When Tl<sub>2</sub>PbZrS<sub>4</sub> (#15) is calculated with r²SCAN+rVV10, the ρ<sub>calc</sub> is 6.83 g/cc, the formation energy with respect to competing phases is -10 meV atom⁻¹ and the atomization energy per atom is 4.32 eV/atom.